Formula & Space group & System & Functional & Energy of the lowest unoccupied d state relative to the CBM (G0W0 on HSE06) [eV] \\
\hline
CdNiO2 & R-3m & start: HSE06 & spin-polarised G0W0 from HSE06 & 2.28 \\
NiAs-type MnSe & P63/mmc & - & spin-polarised G0W0 from HSE06 & 0.00 \\
manganese(II) titanate-II & - & start: HSE06 & spin-polarised G0W0 from HSE06 & 0.00 \\
orthorhombic zinc iron oxide (ZnFeO2) & Fdd2 & start: HSE06 & spin-polarised G0W0 from HSE06 & 3.00 \\